Calculated properties

formula & space group & theory & result \\
\hline
pyrite-type SiAs$_2$ & - & RPBE & unit-cell volume 232.1 Å³; number of formula units Z 4; volume per atom 19.34 Å³ \\
CaCu5-type GdCo$_5$ & - & PET-OMat-S (machine-learned potential) & cell volume V (6 atoms) 83.25 Å³ \\
cubic NiW$_3$ & Fm-3m, No. 225 & AM05 & unit cell volume 231.5 Å³; number of atoms in the cell 16; volume per atom 14.47 Å³ \\
orthorhombic BaPN$_2$I & C222$_1$, No. 20 & r2SCAN+rVV10 & unit-cell volume (Z = 4) 410.0 Å³; volume per atom 20.50 Å³ \\
Sr2ZrTiO6 & C2/m & rMS-RPBEl & volume of the unit cell 266.2 Å³; number of formula units Z 2; volume per atom 13.31 Å³ \\
Nb3O7 & P21/m & r2SCAN+rVV10 & volume of the unit cell 253.8 Å³; number of atoms in the cell 20 \\
rhombohedral HgIn$_4$P$_4$S & R3m, No. 160 & PBEsol & unit-cell volume (hexagonal axes, Z = 3) 761.6 Å³ \\
tetragonal Zr$_3$NbCN$_3$ & P4/mmm, No. 123 & HSE06 & unit cell volume 93.65 Å³; number of formula units Z 1 \\